Computed values

| Formula | Space group | Case | Theory | Remark | Result |
|---|---|---|---|---|---|
| rhombohedral VGa$_{3}$O$_{7}$ | #160 | hole carriers | r²SCAN with spin–orbit coupling | - | Seebeck coefficient (1e+18 cm⁻³ doping, 900 K) 840 μV K⁻¹; Seebeck coefficient (1e+19 cm⁻³ doping, 900 K) 641 μV K⁻¹; Seebeck coefficient (1e+20 cm⁻³ doping, 900 K) 443 μV K⁻¹; Seebeck coefficient (1e+21 cm⁻³ doping, 900 K) 248 μV K⁻¹ |
| rhombohedral ZrMgO$_{3}$ | #148 | hole carriers | HSE06 with spin–orbit coupling | - | Seebeck coefficient (1e+18 cm⁻³ doping, 900 K) 902 μV K⁻¹; Seebeck coefficient (1e+19 cm⁻³ doping, 900 K) 704 μV K⁻¹; Seebeck coefficient (1e+20 cm⁻³ doping, 900 K) 506 μV K⁻¹; Seebeck coefficient (1e+21 cm⁻³ doping, 900 K) 307 μV K⁻¹ |
| orthorhombic GaAgSeS | #24 | n-type carriers | HSE06 with spin–orbit coupling | - | Seebeck coefficient (1e+18 cm⁻³ doping, 900 K) -405 μV K⁻¹; Seebeck coefficient (1e+19 cm⁻³ doping, 900 K) -216 μV K⁻¹; Seebeck coefficient (1e+20 cm⁻³ doping, 900 K) -77 μV K⁻¹ |
| Ag2AuAsS4 | I-4 | electrons | HSE06 with spin–orbit coupling | - | Seebeck coefficient (1e+18 cm⁻³ doping, 900 K) -386 μV K⁻¹; Seebeck coefficient (1e+19 cm⁻³ doping, 900 K) -218 μV K⁻¹; Seebeck coefficient (1e+20 cm⁻³ doping, 900 K) -93 μV K⁻¹ |
| rhombohedral AlCdSbSe | #160 | hole carriers | HSE06 with spin–orbit coupling | - | Seebeck coefficient (1e+18 cm⁻³ doping, 900 K) 547 μV K⁻¹; Seebeck coefficient (1e+19 cm⁻³ doping, 900 K) 354 μV K⁻¹; Seebeck coefficient (1e+20 cm⁻³ doping, 900 K) 182 μV K⁻¹; Seebeck coefficient (1e+21 cm⁻³ doping, 900 K) 76 μV K⁻¹ |
| orthorhombic In$_{2}$S$_{3}$ | #44 | hole carriers | r²SCAN with spin–orbit coupling | - | Seebeck coefficient (1e+18 cm⁻³ doping, 900 K) 708 μV K⁻¹; Seebeck coefficient (1e+19 cm⁻³ doping, 900 K) 518 μV K⁻¹; Seebeck coefficient (1e+20 cm⁻³ doping, 900 K) 321 μV K⁻¹; Seebeck coefficient (1e+21 cm⁻³ doping, 900 K) 130 μV K⁻¹ |
| orthorhombic Nd$_{4}$O$_{4}$Se$_{3}$ | #38 | hole carriers | r²SCAN with spin–orbit coupling | - | Seebeck coefficient (1e+18 cm⁻³ doping, 900 K) 750 μV K⁻¹; Seebeck coefficient (1e+19 cm⁻³ doping, 900 K) 551 μV K⁻¹; Seebeck coefficient (1e+20 cm⁻³ doping, 900 K) 353 μV K⁻¹; Seebeck coefficient (1e+21 cm⁻³ doping, 900 K) 152 μV K⁻¹ |
| monoclinic BiSe$_{2}$ | #12 | hole carriers | r²SCAN with spin–orbit coupling | The undoped crystal's own electrons and holes change the coefficient by 10 μV/K or more up to 10¹⁸ per cm³ at 600 K and up to 10¹⁹ at 900 K, and the second set's often at heavier doping and lower temperature too. Those values hang on the gap, and on giving electrons and holes the same relaxation time. r2SCAN usually makes a gap too narrow. HSE06 gives these bands a gap of 0.99 eV | Seebeck coefficient (1e+18 cm⁻³ doping, 900 K) 22 μV K⁻¹; Seebeck coefficient (1e+19 cm⁻³ doping, 900 K) 492 μV K⁻¹; Seebeck coefficient (1e+20 cm⁻³ doping, 900 K) 364 μV K⁻¹; Seebeck coefficient (1e+21 cm⁻³ doping, 900 K) 184 μV K⁻¹ |
| thortveitite (Sc2Si2O7) | C2/m | electrons | r²SCAN with spin–orbit coupling | - | Seebeck coefficient (1e+18 cm⁻³ doping, 900 K) -732 μV K⁻¹; Seebeck coefficient (1e+19 cm⁻³ doping, 900 K) -534 μV K⁻¹; Seebeck coefficient (1e+20 cm⁻³ doping, 900 K) -338 μV K⁻¹; Seebeck coefficient (1e+21 cm⁻³ doping, 900 K) -153 μV K⁻¹ |
| trigonal Ta$_{4}$Ca$_{5}$O$_{15}$ | #164 | n-type carriers | HSE06 with spin–orbit coupling | - | Seebeck coefficient (1e+18 cm⁻³ doping, 900 K) -730 μV K⁻¹; Seebeck coefficient (1e+19 cm⁻³ doping, 900 K) -532 μV K⁻¹; Seebeck coefficient (1e+20 cm⁻³ doping, 900 K) -338 μV K⁻¹; Seebeck coefficient (1e+21 cm⁻³ doping, 900 K) -161 μV K⁻¹ |
| Li2Ta4O11 | R-3c | electrons | HSE06 with spin–orbit coupling | - | Seebeck coefficient (1e+18 cm⁻³ doping, 900 K) -740 μV K⁻¹; Seebeck coefficient (1e+19 cm⁻³ doping, 900 K) -541 μV K⁻¹; Seebeck coefficient (1e+20 cm⁻³ doping, 900 K) -343 μV K⁻¹; Seebeck coefficient (1e+21 cm⁻³ doping, 900 K) -144 μV K⁻¹ |
| orthorhombic AlAgSeS | #24 | n-type carriers | r²SCAN with spin–orbit coupling | - | Seebeck coefficient (1e+18 cm⁻³ doping, 900 K) -441 μV K⁻¹; Seebeck coefficient (1e+19 cm⁻³ doping, 900 K) -249 μV K⁻¹; Seebeck coefficient (1e+20 cm⁻³ doping, 900 K) -94 μV K⁻¹ |
| tetragonal MoGa$_{2}$O$_{6}$ | #136 | hole carriers | r²SCAN with spin–orbit coupling | The undoped crystal's own electrons and holes change the coefficient by 10 μV/K or more up to 10¹⁸ per cm³ at 900 K, and the second set's often at heavier doping and lower temperature too. Those values hang on the gap, and on giving electrons and holes the same relaxation time. r2SCAN usually makes a gap too narrow. HSE06 gives these bands a gap of 2.00 eV | Seebeck coefficient (1e+18 cm⁻³ doping, 900 K) 452 μV K⁻¹; Seebeck coefficient (1e+19 cm⁻³ doping, 900 K) 512 μV K⁻¹; Seebeck coefficient (1e+20 cm⁻³ doping, 900 K) 320 μV K⁻¹; Seebeck coefficient (1e+21 cm⁻³ doping, 900 K) 147 μV K⁻¹ |
| argyrodite Li$_{6}$O$_{5}$PBr | - | hole carriers | HSE06 with spin–orbit coupling | The holes are so heavy that they may hop rather than move in bands, which the calculation assumes | Seebeck coefficient (1e+18 cm⁻³ doping, 900 K) 922 μV K⁻¹; Seebeck coefficient (1e+19 cm⁻³ doping, 900 K) 724 μV K⁻¹; Seebeck coefficient (1e+20 cm⁻³ doping, 900 K) 526 μV K⁻¹; Seebeck coefficient (1e+21 cm⁻³ doping, 900 K) 327 μV K⁻¹ |
| orthorhombic Hg$_{2}$MgSe$_{3}$ | #44 | n-type carriers | r²SCAN with spin–orbit coupling | The undoped crystal's own electrons and holes change the coefficient by 10 μV/K or more up to 10¹⁸ per cm³ at 900 K, and the second set's often at heavier doping and lower temperature too. Those values hang on the gap, and on giving electrons and holes the same relaxation time. r2SCAN usually makes a gap too narrow. HSE06 gives these bands a gap of 0.88 eV | Seebeck coefficient (1e+18 cm⁻³ doping, 900 K) -224 μV K⁻¹; Seebeck coefficient (1e+19 cm⁻³ doping, 900 K) -151 μV K⁻¹ |
| SnCoNb half-Heusler | - | hole carriers | HSE06 with spin–orbit coupling | - | Seebeck coefficient (1e+18 cm⁻³ doping, 900 K) 852 μV K⁻¹; Seebeck coefficient (1e+19 cm⁻³ doping, 900 K) 674 μV K⁻¹; Seebeck coefficient (1e+20 cm⁻³ doping, 900 K) 477 μV K⁻¹; Seebeck coefficient (1e+21 cm⁻³ doping, 900 K) 282 μV K⁻¹ |
| monoclinic InSbO$_{4}$ | #14 | n-type carriers | r²SCAN with spin–orbit coupling | - | Seebeck coefficient (1e+18 cm⁻³ doping, 900 K) -454 μV K⁻¹; Seebeck coefficient (1e+19 cm⁻³ doping, 900 K) -261 μV K⁻¹; Seebeck coefficient (1e+20 cm⁻³ doping, 900 K) -100 μV K⁻¹ |
| SnTa2O6 | C2/c | holes | r²SCAN with spin–orbit coupling | - | Seebeck coefficient (1e+18 cm⁻³ doping, 900 K) 693 μV K⁻¹; Seebeck coefficient (1e+19 cm⁻³ doping, 900 K) 495 μV K⁻¹; Seebeck coefficient (1e+20 cm⁻³ doping, 900 K) 298 μV K⁻¹; Seebeck coefficient (1e+21 cm⁻³ doping, 900 K) 113 μV K⁻¹ |
| triclinic RuP$_{3}$ | #2 | n-type carriers | r²SCAN with spin–orbit coupling | The undoped crystal's own electrons and holes change the coefficient by 10 μV/K or more up to 10¹⁸ per cm³ at 900 K, and the second set's often at heavier doping and lower temperature too. Those values hang on the gap, and on giving electrons and holes the same relaxation time. r2SCAN usually makes a gap too narrow. HSE06 gives these bands a gap of 1.91 eV | Seebeck coefficient (1e+18 cm⁻³ doping, 900 K) -648 μV K⁻¹; Seebeck coefficient (1e+19 cm⁻³ doping, 900 K) -502 μV K⁻¹; Seebeck coefficient (1e+20 cm⁻³ doping, 900 K) -307 μV K⁻¹; Seebeck coefficient (1e+21 cm⁻³ doping, 900 K) -127 μV K⁻¹ |
| orthorhombic InLiS$_{2}$ | - | n-type carriers | r²SCAN with spin–orbit coupling | - | Seebeck coefficient (1e+18 cm⁻³ doping, 900 K) -504 μV K⁻¹; Seebeck coefficient (1e+19 cm⁻³ doping, 900 K) -308 μV K⁻¹; Seebeck coefficient (1e+20 cm⁻³ doping, 900 K) -135 μV K⁻¹ |
| Ca2Ge | Pnma | electrons | HSE06 with spin–orbit coupling | - | Seebeck coefficient (1e+18 cm⁻³ doping, 900 K) -403 μV K⁻¹; Seebeck coefficient (1e+19 cm⁻³ doping, 900 K) -404 μV K⁻¹; Seebeck coefficient (1e+20 cm⁻³ doping, 900 K) -235 μV K⁻¹; Seebeck coefficient (1e+21 cm⁻³ doping, 900 K) -110 μV K⁻¹ |
| triclinic BiGeF$_{5}$ | #1 | hole carriers | HSE06 with spin–orbit coupling | - | Seebeck coefficient (1e+18 cm⁻³ doping, 900 K) 798 μV K⁻¹; Seebeck coefficient (1e+19 cm⁻³ doping, 900 K) 600 μV K⁻¹; Seebeck coefficient (1e+20 cm⁻³ doping, 900 K) 401 μV K⁻¹; Seebeck coefficient (1e+21 cm⁻³ doping, 900 K) 204 μV K⁻¹ |
| monoclinic TaTiLaO$_{6}$ | #5 | n-type carriers | r²SCAN with spin–orbit coupling | The electrons are so heavy that they may hop rather than move in bands, which the calculation assumes | Seebeck coefficient (1e+18 cm⁻³ doping, 900 K) -852 μV K⁻¹; Seebeck coefficient (1e+19 cm⁻³ doping, 900 K) -654 μV K⁻¹; Seebeck coefficient (1e+20 cm⁻³ doping, 900 K) -455 μV K⁻¹; Seebeck coefficient (1e+21 cm⁻³ doping, 900 K) -258 μV K⁻¹ |
| HgCdSe2 | P3m1 | holes | r²SCAN with spin–orbit coupling | The undoped crystal's own electrons and holes change the coefficient by 10 μV/K or more up to 10¹⁹ per cm³ at 300 K, up to 10¹⁹ at 600 K and up to 10²⁰ at 900 K, and the second set's often at heavier doping and lower temperature too. Those values, of which some even have their sign reversed, hang on the gap, and on giving electrons and holes the same relaxation time. r2SCAN usually makes a gap too narrow. HSE06 gives these bands a gap of 0.47 eV | Seebeck coefficient (1e+18 cm⁻³ doping, 900 K) -87 μV K⁻¹; Seebeck coefficient (1e+19 cm⁻³ doping, 900 K) -26 μV K⁻¹; Seebeck coefficient (1e+20 cm⁻³ doping, 900 K) 233 μV K⁻¹; Seebeck coefficient (1e+21 cm⁻³ doping, 900 K) 126 μV K⁻¹ |
| monoclinic As$_{2}$SeS$_{2}$ | #14 | hole carriers | HSE06 with spin–orbit coupling | - | Seebeck coefficient (1e+18 cm⁻³ doping, 900 K) 720 μV K⁻¹; Seebeck coefficient (1e+19 cm⁻³ doping, 900 K) 521 μV K⁻¹; Seebeck coefficient (1e+20 cm⁻³ doping, 900 K) 325 μV K⁻¹; Seebeck coefficient (1e+21 cm⁻³ doping, 900 K) 143 μV K⁻¹ |
| Sn4Te3Se | Cmmm | holes | HSE06 with spin–orbit coupling | - | Seebeck coefficient (1e+18 cm⁻³ doping, 900 K) 44 μV K⁻¹; Seebeck coefficient (1e+19 cm⁻³ doping, 900 K) 74 μV K⁻¹; Seebeck coefficient (1e+20 cm⁻³ doping, 900 K) 171 μV K⁻¹ |
| TmRh3C | No. 221 | electrons | r²SCAN with spin–orbit coupling | The undoped crystal's own electrons and holes change the coefficient by 10 μV/K or more up to 10²¹ per cm³ at 300 K, up to 10²¹ at 600 K and up to 10²¹ at 900 K, and the second set's often at heavier doping and lower temperature too. Those values, of which some even have their sign reversed, hang on the overlap, and on giving electrons and holes the same relaxation time. r2SCAN can close a real gap. In the DFT code and without spin-orbit coupling, HSE06 gives these bands no gap | Seebeck coefficient (1e+18 cm⁻³ doping, 900 K) 1 μV K⁻¹; Seebeck coefficient (1e+19 cm⁻³ doping, 900 K) 1 μV K⁻¹; Seebeck coefficient (1e+20 cm⁻³ doping, 900 K) -3 μV K⁻¹; Seebeck coefficient (1e+21 cm⁻³ doping, 900 K) -31 μV K⁻¹ |
| tetragonal Zn$_{2}$CdMg$_{2}$S$_{5}$ | #119 | n-type carriers | HSE06 with spin–orbit coupling | - | Seebeck coefficient (1e+18 cm⁻³ doping, 900 K) -449 μV K⁻¹; Seebeck coefficient (1e+19 cm⁻³ doping, 900 K) -256 μV K⁻¹; Seebeck coefficient (1e+20 cm⁻³ doping, 900 K) -93 μV K⁻¹ |
| orthorhombic HfBa$_{3}$F$_{10}$ | #63 | hole carriers | r²SCAN with spin–orbit coupling | The holes are so heavy that they may hop rather than move in bands, which the calculation assumes | Seebeck coefficient (1e+18 cm⁻³ doping, 900 K) 871 μV K⁻¹; Seebeck coefficient (1e+19 cm⁻³ doping, 900 K) 673 μV K⁻¹; Seebeck coefficient (1e+20 cm⁻³ doping, 900 K) 474 μV K⁻¹; Seebeck coefficient (1e+21 cm⁻³ doping, 900 K) 276 μV K⁻¹ |
| orthorhombic perovskite PbBaO$_{3}$ | - | hole carriers | r²SCAN with spin–orbit coupling | The undoped crystal's own electrons and holes change the coefficient by 10 μV/K or more up to 10¹⁸ per cm³ at 300 K, up to 10²⁰ at 600 K and up to 10²⁰ at 900 K, and the second set's often at heavier doping and lower temperature too. Those values, of which some even have their sign reversed, hang on the gap, and on giving electrons and holes the same relaxation time. r2SCAN usually makes a gap too narrow. HSE06 gives these bands a gap of 0.49 eV | Seebeck coefficient (1e+18 cm⁻³ doping, 900 K) -61 μV K⁻¹; Seebeck coefficient (1e+19 cm⁻³ doping, 900 K) -32 μV K⁻¹; Seebeck coefficient (1e+20 cm⁻³ doping, 900 K) 215 μV K⁻¹; Seebeck coefficient (1e+21 cm⁻³ doping, 900 K) 209 μV K⁻¹ |
| tetragonal ZnYAsO | #129 | hole carriers | HSE06 with spin–orbit coupling | - | Seebeck coefficient (1e+18 cm⁻³ doping, 900 K) 714 μV K⁻¹; Seebeck coefficient (1e+19 cm⁻³ doping, 900 K) 516 μV K⁻¹; Seebeck coefficient (1e+20 cm⁻³ doping, 900 K) 320 μV K⁻¹; Seebeck coefficient (1e+21 cm⁻³ doping, 900 K) 132 μV K⁻¹ |
| orthorhombic Nb$_{2}$Sr$_{2}$O$_{7}$ | #63 | hole carriers | HSE06 with spin–orbit coupling | - | Seebeck coefficient (1e+18 cm⁻³ doping, 900 K) 817 μV K⁻¹; Seebeck coefficient (1e+19 cm⁻³ doping, 900 K) 619 μV K⁻¹; Seebeck coefficient (1e+20 cm⁻³ doping, 900 K) 421 μV K⁻¹; Seebeck coefficient (1e+21 cm⁻³ doping, 900 K) 223 μV K⁻¹ |